DFT results

formula, space group, functional, remark, result
rubidium silver vanadium telluride (Rb₂Ag₂VTe₄), "C222, orthorhombic", r2SCAN+rVV10, -, convex hull distance ΔE_hull 36 meV per atom; atomisation energy per atom 3.19 eV/atom; total DOS at the Fermi energy 0.26 per eV per atom; Sommerfeld constant without mass enhancement 5.40 mJ/(mol K²); ρ 5.28 g/cm3; formation enthalpy with spin-orbit coupling -0.639 eV/atom
Ca3PdGa2, Pnma, DFT-r2SCAN, -, convex hull distance ΔE_hull 58 meV per atom; atomisation energy per atom 3.24 eV/atom; total DOS at the Fermi energy 0.64 per eV per atom; Sommerfeld constant without mass enhancement 9.06 mJ/(mol K²); ρ 3.90 g/cm3
Ni2Se2BrCl, Pmm2, r2SCAN+rVV10, -, convex hull distance ΔE_hull 109 meV per atom; atomisation energy per atom 3.52 eV/atom; total DOS at the Fermi energy 0.35 per eV per atom; Sommerfeld constant without mass enhancement 4.98 mJ/(mol K²); ρ 5.37 g/cm3
PdSi6, Cmcm, "PET-MAD, harmonic, on a structure that the potential relaxed and DFT didn't", -, "upper-to-lower edge frequency ratio of the lowest phonon band gap (machine-learning potential, 1 if no gap) 1; E_ZP (ML potential) 56.0 meV per atom; vibrational entropy at 298 K by a learned potential 151.2 J/(mol K)"
"amorphous Ni-Ti-Ta-N (12 at.% Ti, 11 at.% Ta and 9 at.% N, balance Ni)", -, DFT-r2SCAN, a learned potential made the glass, D(E_F) 0.75 per eV per atom; Sommerfeld constant from the bare density of states 2.2 ×10⁻⁴ k_B/K per atom
MoNAs, "Cmc2₁, orthorhombic", PBEsol+DMFT, -, Sommerfeld coefficient 1.920 mJ/(mol K²)
RbHB₂P₂O₉, "P2₁/c, monoclinic", DFT-r2SCAN, -, vibrational entropy at 50 K 26 J/(mol K); vibrational entropy at 100 K 66 J/(mol K); vibrational entropy at 200 K 142 J/(mol K); vibrational entropy at 298 K 213 J/(mol K); vibrational entropy at 600 K 388 J/(mol K); vibrational entropy at 1000 K 554 J/(mol K)
Ce₂NpN₂Se₂, "C2/m, monoclinic", DFT-r2SCAN, -, convex hull distance ΔE_hull 0.0 meV per atom; atomisation energy per atom 5.84 eV/atom; total DOS at the Fermi energy 0.10 per eV per atom; Sommerfeld constant without mass enhancement 1.68 mJ/(mol K²); ρ 7.64 g/cm3; formation enthalpy with spin-orbit coupling -1.983 eV/atom